DFT results

At the r²SCAN+U level, Ca2AgCuF8 (P-1) shows a minimum Cu–F interatomic distance of 1.90 Å, a minimum Ag–F interatomic distance of 2.08 Å and a minimum Ca–F interatomic distance of 2.31 Å.
At the r²SCAN level, HfRhPdGa (F-43m) shows a Ga 4s electron count per atom (filled states) of 1.1, a barycentre of the filled part of the Ga 4s band referenced to the Fermi energy of -7.40 eV, a Ga 4p electron count per atom (filled states) of 2.4 and a barycentre of the filled part of the Ga 4p band referenced to the Fermi energy of -3.62 eV.
At the r²SCAN level, tetragonal Mg4Zn3 (I4/mmm) shows a formation enthalpy of -0.02 eV per atom.
According to r²SCAN, tetragonal Mn4CoIrSi2 (P-4m2) has a net magnetization of 0.60 T and a spin polarization of the density of states at the Fermi level of 39 %.
At the r²SCAN level, tetragonal Ca2CoNi3As4 (P-4m2) shows a cell volume per atom of 16.2 Å³/atom.
According to r²SCAN+rVV10, rhombohedral InGeSe (R-3m) has a mean vibrational wavenumber of the In sublattice of 122 cm-1, a mean vibrational wavenumber of the Ge sublattice of 185 cm-1 and a mean vibrational wavenumber of the Se sublattice of 144 cm-1.
At the GGA-PBEsol level, ScAgSe2 (P-3m1) (at 2 GPa) (remark: without LO-TO splitting) shows a top zone-centre optical mode of 268 cm-1.
According to r²SCAN, hexagonal FeCoAs (P-62m) has a d ln M/d ln V of 0.91 and an inverse volume compressibility of 160 GPa.
At the r²SCAN+rVV10 level, tetragonal Ag3SnSe4 (I-42m) shows a Fermi-level DOS including spin-orbit effects of 0.65 per eV per atom.
According to r²SCAN, SrAuZn (C2/m) has a calculated Eg^SOC of 0.00 eV.
According to r²SCAN, orthorhombic Mg2MnB6 (Pbam) (remark: metallic, and in good metals electrons carry most of the heat) has a B/G of 1.11, a longitudinal speed of sound of 10.6 km/s, a transverse speed of sound of 6.78 km/s, a mean sound velocity vm of 7.45 km/s, a Debye temperature TD of 1069 K and a minimum lattice thermal conductivity of 3.1 W/m-K.
At the r²SCAN level, orthorhombic perovskite LaCrO3 shows a phonon MFP at 50% of cumulative κL at room temperature from the Boltzmann transport equation with r2SCAN of 49.6 nm and a fractional four-phonon contribution to the inverse lifetime of heat-carrying phonons at room temperature from Boltzmann transport theory at the r2SCAN level of 6.2 %.
At the r²SCAN level, tetragonal Ca2AgIn7 (P-4m2) shows a lightness (L*) of 83, a CIE 1976 a* coordinate of 2, a b* value of -4 and a chroma in the CIE L*a*b* colour space of 4.
At the r²SCAN+rVV10 level, trigonal Sr3Te2S (P-3m1) shows a modulus of rigidity (G) of 26.3 GPa, a Young's modulus (Y) of 65.1 GPa, a Poisson ratio of 0.24, a D_calc of 4.54 g/cm^3, an inverse volume compressibility of 41.2 GPa and a universal elastic anisotropy index of 0.74.
According to r²SCAN, cubic ScTaFeCo (F-43m) has a net spin moment of 0.28 μB per atom.
At the PET-MAD-S 1.6 (machine-learned potential) level, tetragonal LaRhGa4Si2 (P4/mmm) shows a C44 of 53.43 GPa, a ν_VRH of 0.292, an isotropic aggregate VP of 4.853 km/s, a transverse wave speed cT in a polycrystalline solid of 2.630 km/s and an elastic Debye temperature θD of 333.3 K.
At the HSE level, orthorhombic Hf(SO4)2·4H2O (Fddd) shows a calculated Eg of 6.66 eV.
At the DD-RSH-CAM with spin-orbit coupling level, tetragonal ordered AgGa0.5Al0.5Se2 (I-4) shows a calculated DD-RSH-CAM minimum direct gap minus fundamental gap of 0.00 eV.
According to r²SCAN+U+rVV10, Cs3Mo2Cl9 (P63/mmc) has an energy above the ground-state hull of 0.0 meV per atom and a D_calc of 3.70 g/cm^3.
According to r²SCAN, the tetragonal BaNd2CoS5 (101) surface (I4/mcm) (top layer a half-occupied layer of S, then Nd) (remark: 4f levels left out) has a calculated energy gap at the surface of 0.91 eV.
At the r²SCAN level, cubic RhPtSb (F-43m) shows an absorptive part of the interband relative permittivity at 3 eV of 14 and an absorptive part of the interband relative permittivity at 5 eV of 6.6.
At the r²SCAN+rVV10 level, SnSbSe4 (C2/m) shows a modulus of rigidity (G) of 19.3 GPa, a Young's modulus (Y) of 48.4 GPa, a Poisson ratio of 0.26, a D_calc of 5.84 g/cm^3, an inverse volume compressibility of 27.9 GPa and a universal elastic anisotropy index of 2.1.
According to r²SCAN, Rh40Be19Si21 (I4/m) has a K0 of 253 GPa.
At the r²SCAN level, trigonal Ir2Ga2Si (P-3m1) shows an absorptive part of the interband relative permittivity at 0.5 eV of 31, an absorptive part of the interband relative permittivity at 0.75 eV of 21, an absorptive part of the interband relative permittivity at 1 eV of 10, an absorptive part of the interband relative permittivity at 1.25 eV of 14, an absorptive part of the interband relative permittivity at 1.5 eV of 9.0 and an absorptive part of the interband relative permittivity at 2 eV of 7.6.